With r²SCAN+rVV10, we obtain for amorphous Si54Na30Al16 oxide (remark: a learned potential made the glass) a phonon entropy S<sub>ph</sub> (T = 300 K) of 2.02 k_B per atom and a vibrational zero-point energy of 91.5 meV/atom.
With r²SCAN+rVV10, we obtain for a-Ga<sub>10</sub>Ge<sub>25</sub>Se<sub>65</sub> (at.%) (remark: a learned potential made the glass) a phonon entropy S<sub>ph</sub> (T = 300 K) of 4.73 k_B per atom and a vibrational zero-point energy of 28.5 meV/atom.
Calculations on a-HfO<sub>2</sub>–MgO–Nb<sub>2</sub>O<sub>5</sub>–Al<sub>2</sub>O<sub>3</sub> (69.9 mol% HfO<sub>2</sub>, 20.8 mol% MgO, 5.5 mol% Nb<sub>2</sub>O<sub>5</sub>, 3.8 mol% Al<sub>2</sub>O<sub>3</sub>) with r²SCAN+rVV10 (remark: a learned potential made the glass) yield a phonon entropy S<sub>ph</sub> (T = 300 K) of 2.32 k_B per atom and a vibrational zero-point energy of 70.2 meV/atom.
Calculations on a-H<sub>12</sub>N<sub>11</sub>Si<sub>77</sub> (ρ = 2.251 g/cm³) with r²SCAN+rVV10 (remark: a learned potential made the glass) yield a phonon entropy S<sub>ph</sub> (T = 300 K) of 2.09 k_B per atom and a vibrational zero-point energy of 84.5 meV/atom.
With r²SCAN+rVV10, we obtain for amorphous Ge14As8Se78 (remark: a learned potential made the glass) a phonon entropy S<sub>ph</sub> (T = 300 K) of 5.04 k_B per atom and a vibrational zero-point energy of 26.8 meV/atom.
With r²SCAN+rVV10, we obtain for a-Si<sub>0.82</sub>Zr<sub>0.18</sub>O<sub>0.49</sub>N (remark: a learned potential made the glass) a phonon entropy S<sub>ph</sub> (T = 300 K) of 1.48 k_B per atom and a vibrational zero-point energy of 103 meV/atom.
With r²SCAN+rVV10, we obtain for a-Si<sub>20</sub>Sb<sub>43</sub>Te<sub>37</sub> (at.%) (remark: a learned potential made the glass) a phonon entropy S<sub>ph</sub> (T = 300 K) of 5.26 k_B per atom and a vibrational zero-point energy of 25.7 meV/atom.
With r²SCAN+rVV10, we obtain for amorphous Ge44Sb14Te31Se11 (remark: a learned potential made the glass) a phonon entropy S<sub>ph</sub> (T = 300 K) of 5.27 k_B per atom and a vibrational zero-point energy of 22.7 meV/atom.
Calculations on Hf<sub>80</sub>Fe<sub>20</sub> metallic glass with r2SCAN (remark: a learned potential made the glass) yield a phonon entropy S<sub>ph</sub> (T = 300 K) of 5.18 k_B per atom and a vibrational zero-point energy of 21.5 meV/atom.
With r²SCAN+rVV10, we obtain for amorphous Hf79Al15La6 oxide (remark: a learned potential made the glass) a phonon entropy S<sub>ph</sub> (T = 300 K) of 2.39 k_B per atom and a vibrational zero-point energy of 69.5 meV/atom.
Calculations on a-ZnO–Ga<sub>2</sub>O<sub>3</sub> (79.5 mol% ZnO, 20.5 mol% Ga<sub>2</sub>O<sub>3</sub>) with r²SCAN+rVV10 (remark: a learned potential made the glass) yield a phonon entropy S<sub>ph</sub> (T = 300 K) of 2.68 k_B per atom and a vibrational zero-point energy of 62.6 meV/atom.
Calculations on a-Ga<sub>2</sub>O<sub>3</sub>-In<sub>2</sub>O<sub>3</sub>-ZnO (molar ratio 32.3:25.2:42.5) with r²SCAN+rVV10 (remark: a learned potential made the glass) yield a phonon entropy S<sub>ph</sub> (T = 300 K) of 2.61 k_B per atom and a vibrational zero-point energy of 64.1 meV/atom.
Calculations on a-Ge<sub>18</sub>Te<sub>52</sub>S<sub>30</sub> (at.%) with r²SCAN+rVV10 (remark: a learned potential made the glass; the alloy has partly unmixed) yield a phonon entropy S<sub>ph</sub> (T = 300 K) of 5.05 k_B per atom and a vibrational zero-point energy of 28.3 meV/atom.
Calculations on a-In<sub>20</sub>Ga<sub>8</sub>Se<sub>6</sub>S<sub>66</sub> (at.%) with r²SCAN+rVV10 (remark: a learned potential made the glass) yield a phonon entropy S<sub>ph</sub> (T = 300 K) of 4.03 k_B per atom and a vibrational zero-point energy of 37.3 meV/atom.
Calculations on a-Hf<sub>0.64</sub>Al<sub>0.36</sub>O<sub>0.78</sub>N<sub>0.69</sub> with r²SCAN+rVV10 (remark: a learned potential made the glass) yield a phonon entropy S<sub>ph</sub> (T = 300 K) of 2.20 k_B per atom and a vibrational zero-point energy of 75.3 meV/atom.
With r²SCAN+rVV10, we obtain for a-ZrO<sub>2</sub>–TiO<sub>2</sub>–Ta<sub>2</sub>O<sub>5</sub>–Lu<sub>2</sub>O<sub>3</sub> (52.3 mol% ZrO<sub>2</sub>, 31.4 mol% TiO<sub>2</sub>, 12.2 mol% Ta<sub>2</sub>O<sub>5</sub>, 4.1 mol% Lu<sub>2</sub>O<sub>3</sub>) (remark: a learned potential made the glass) a phonon entropy S<sub>ph</sub> (T = 300 K) of 2.26 k_B per atom and a vibrational zero-point energy of 70.5 meV/atom.